Computed values

- Ga4S4TeSe (space group Imm2, no. 44): vdW-DF3-opt1 electron effective mass 0.41 m₀
- ordered Ga0.5Al0.5N (space group P3m1, no. 156): HSE06 with spin-orbit coupling where it matters, over all directions electron effective mass 0.26 m₀
- LiY2RuO6 (space group P2_1/c, no. 14): SOGGA (remark: not the ground state; doubtful: the gap is so narrow that the bands may be inverted) electron effective mass 1.67 m₀
- CaIrO3-type sodium nickel fluoride: r2SCAN+U electron effective mass 9.00 m₀
- C6Al2Cl10N2S4 (space group P-1, no. 2): r2SCAN+D3(BJ) (remark: doubtful) electron effective mass 2.12 m₀
- lithium tellurite (Li2TeO3) (space group P-1, no. 2): r2SCAN+rVV10 electron effective mass 1.00 m₀
- AgRhF4 (space group Cmmm, no. 65): r2SCAN meta-GGA electron effective mass 5.70 m₀
- Sr4CuZnW2O12 (space group P4/m, no. 83): r2SCAN meta-GGA electron effective mass 0.87 m₀
- MgV2F6 (space group C2/m): HSE06+D3(BJ) (remark: not the ground state) electron effective mass 0.59 m₀
- Na2Ag2ThS4 (space group C2/m): r2SCAN meta-GGA electron effective mass 0.39 m₀
- Na2Pb(OH)6 (space group R-3, no. 148): r2SCAN+rVV10 electron effective mass 0.55 m₀
- C8H4N8 (space group P2_1, no. 4): r2SCAN+rVV10 electron effective mass 12.00 m₀